Computed values

| Formula | Functional | Remark | Result |
|---|---|---|---|
| body-centered cubic Li(111)/hexagonal Y5Ge3(0001) stack | r2SCAN+rVV10 | - | ideal work of separation (W_sep) 1.65 J/m²; shortest distance across the interface 2.78 Å; V_CPD 0.478 eV |
| tetragonal Ba2ZrO4(001)/anti-K2NiF4-type Ca4P2O(001) stack | r2SCAN+rVV10 | - | ideal work of separation (W_sep) 0.76 J/m²; shortest distance across the interface 2.36 Å; interfacial dipole energy -2.04 eV |
| orthorhombic inverse perovskite Sr3SiO(010)/rhombohedral BaSiF6(10-10) stack | r2SCAN+rVV10 | - | ideal work of separation (W_sep) 1.06 J/m²; shortest distance across the interface 2.47 Å; interfacial dipole energy -0.378 eV |
| body-centered cubic W(100)/TaN(10-10) (P-6m2) stack | r2SCAN+rVV10 | - | ideal work of separation (W_sep) 3.99 J/m²; shortest distance across the interface 2.05 Å |
| R-3 MnTiO3(01-12) on P63mc AlN(11-20) | r2SCAN+rVV10 | - | ideal work of separation (W_sep) 3.26 J/m²; shortest distance across the interface 1.77 Å; interfacial dipole energy -0.16 eV |
| cubic SrMg(100)/NaCl-type LiI(100) stack | r2SCAN+rVV10 | this method failed a lab check: work of separation | ideal work of separation (W_sep) 0.27 J/m² |
| CuAu-I-type MnPt(001)/orthorhombic Bi2TeO5(100) stack | r2SCAN+rVV10 | this method failed a lab check: work of separation | ideal work of separation (W_sep) 1.99 J/m² |
| hexagonal TiSe(10-10)/inverse perovskite K3AuO(110) stack | r2SCAN+rVV10 | this method failed a lab check: work of separation | ideal work of separation (W_sep) 0.335 J/m² |
| cubic Ir(111)/cubic BaTe(100) stack | r2SCAN+rVV10 | this method failed a lab check: work of separation | ideal work of separation (W_sep) 1.47 J/m² |
| cubic LaSe(100)/cubic LaS(100) stack | r2SCAN+rVV10 | - | ideal work of separation (W_sep) 1.58 J/m²; shortest distance across the interface 2.92 Å; V_CPD 0.384 eV |
| antiferroelectric PbZrO3(100)/rhombohedral MoS2(0001) stack | r2SCAN+rVV10 | - | ideal work of separation (W_sep) 0.31 J/m²; shortest distance across the interface 2.88 Å; interfacial dipole energy -0.02 eV |
| t-HfO2(100)/cubic ZnTe(110) stack | r2SCAN+rVV10 | - | ideal work of separation (W_sep) 0.71 J/m²; shortest distance across the interface 1.85 Å; interfacial dipole energy -1.66 eV |
| rhombohedral NaInSe2(10-14)/cubic CaS(100) stack | r2SCAN+rVV10 | - | ideal work of separation (W_sep) 0.911 J/m²; shortest distance across the interface 2.79 Å; interfacial dipole energy 0.830 eV |
| cubic ZrO2(110)/cubic TiPtSn(110) stack | r2SCAN+rVV10 | - | ideal work of separation (W_sep) 1.90 J/m²; shortest distance across the interface 1.80 Å; interfacial dipole energy -1.84 eV |
| Pnma SnS(100) on Pnma GeSe(100) | r2SCAN+rVV10 | - | ideal work of separation (W_sep) 0.528 J/m²; shortest distance across the interface 3.47 Å; interfacial dipole energy -0.0435 eV |
| hexagonal NbB2(10-11)/tetragonal Ta2Ni(110) stack | r2SCAN+rVV10 | - | ideal work of separation (W_sep) 4.76 J/m²; shortest distance across the interface 2.23 Å; V_CPD 0.45 eV |
| face-centered cubic Pt(100)/tetragonal Ba2PbO4(001) stack | r2SCAN+rVV10 | this method failed a lab check: work of separation | ideal work of separation (W_sep) 1.38 J/m² |
| cubic Laves phase NdMg2(110)/cubic BAs(110) stack | r2SCAN+rVV10 | this method failed a lab check: work of separation | ideal work of separation (W_sep) 2.55 J/m² |
| CrB-type TaB(001)/hexagonal MoSe2(0001) stack | r2SCAN+rVV10 | this method failed a lab check: work of separation | ideal work of separation (W_sep) 1.08 J/m² |
| cubic PtSn2(111)/tetragonal Ag2BaGeS4(100) stack | r2SCAN+rVV10 | this method failed a lab check: work of separation | ideal work of separation (W_sep) 0.438 J/m² |
| Fm-3m NaF(100) on F-43m GaN(110), fit 2 | r2SCAN+rVV10 | - | ideal work of separation (W_sep) 0.484 J/m²; shortest distance across the interface 1.97 Å; interfacial dipole energy -1.64 eV |
| B1 KF(100)/tetragonal WO3(001) stack | r2SCAN+rVV10 | - | ideal work of separation (W_sep) 0.141 J/m²; shortest distance across the interface 2.91 Å; interfacial dipole energy -0.160 eV |
| hexagonal Ru7B3(0001)/face-centered cubic Au(111) stack | r2SCAN+rVV10 | - | ideal work of separation (W_sep) 3.43 J/m²; shortest distance across the interface 2.72 Å; V_CPD -0.575 eV |
| I4/mmm Pt2Si(112) on Pm-3m FeCo(110) | r2SCAN+rVV10 | - | ideal work of separation (W_sep) 3.99 J/m²; shortest distance across the interface 2.49 Å; V_CPD 0.323 eV |